| formula | space group | theory | result |
|---|---|---|---|
| Nb | - | optB86b-vdW | unit cell volume 35.41 Å³; number of atoms in the cell 2 |
| MgCN2 | R-3m | AM05 | unit cell volume (hexagonal axes) 131.2 Å³; number of atoms in the cell 12; volume per atom 10.94 Å³ |
| Ta3W2Ru | Cmm2 | r²SCAN+rVV10 | unit-cell volume 196.0 Å³; number of formula units Z 2 |
| ZrTaNbN3 | C2/c | CHGNet 0.3.0 (machine-learned potential) | volume of the unit cell (24 atoms) 271.7 Å³ |
| CaZnSbF | P4/nmm | PET-OMAD-S (machine-learned potential) | volume of the unit cell 155.1 Å³; number of atoms in the cell 8; volume per atom 19.39 Å³ |
| MnFeNbO6 | R3 | r²SCAN+U | unit cell volume (hexagonal axes) 306.7 Å³; number of atoms in the cell 27 |
| V5As3 | Pnma | r2SCAN | cell volume 480.3 Å³; number of formula units Z 4 |
| L10 FePt | - | MACE-MPA-0 (machine-learned potential) | unit-cell volume 28.16 Å³; number of atoms in the cell 2; volume per atom 14.08 Å³ |
| CaHfO3 | R-3 | vdW-DF-cx | volume of the conventional unit cell (hexagonal axes, Z = 6) 403.3 Å³ |
| BaGeAs | P-6m2 | PET-MAD-S 1.6 (machine-learned potential) | cell volume V (3 atoms) 85.81 Å³ |
| dolomite-type MgCdC2O6 | - | r2SCAN | cell volume V (hexagonal axes) 309.3 Å³; number of formula units Z 3; volume per atom 10.31 Å³ |
| MgRhCu2 | P4/mmm | PBEsol | cell volume (4 atoms) 52.35 Å³ |
| Pd3Se4 | Fd-3m | r2SCAN | unit-cell volume (56 atoms) 1173 Å³ |
| CaLa2Cu2O6 | I4/mmm | PBE+D3 | unit cell volume (Z = 2) 280.9 Å³ |
| Ti7Pb4 | R-3m | r2SCAN | volume of the conventional unit cell (hexagonal axes, Z = 3) 653.7 Å³ |
| Rb3YTeO6 | R-3c | PBEsol | volume of the unit cell (hexagonal axes) 1198 Å³; number of atoms in the cell 66; volume per atom 18.15 Å³ |
| LiV3O6 | R3 | r2SCAN | volume of the conventional unit cell (hexagonal axes, 30 atoms) 286.5 Å³ |
| BaV4O9 | P2/c | HSE06 | unit cell volume 339.4 Å³; number of atoms in the cell 28; volume per atom 12.12 Å³ |
| MnSi2O5 | C2/c | r²SCAN+U | unit cell volume 311.0 Å³; number of atoms in the cell 32 |
| RbFeO2 | Ima2 | r²SCAN+U | cell volume 272.8 Å³; number of formula units Z 4 |
| ZrIr5P | P4/mmm | PET-MAD-S 1.6 (machine-learned potential) | conventional cell volume (7 atoms) 105.7 Å³; volume per atom 15.10 Å³ |
| LaAlSb2S6 | R3m | rVV10 | conventional cell volume (hexagonal axes) 740.5 Å³; number of atoms in the cell 30 |
| PbO2 | I41/amd | LDA | unit cell volume (Z = 4) 186.0 Å³; volume per atom 15.50 Å³ |
| Gd2AuGe6 | C2/m | r2SCAN | unit cell volume (36 atoms) 743.4 Å³; volume per atom 20.65 Å³ |